Calculated properties

Calculations on MnGeAl (P4/nmm) (on the lattice of MnCoAl) with DFT (PBEsol) yield a near-Fermi-level density of states (DOS, window half-width ≈ 0.2 eV) of 0.515 states/eV per atom.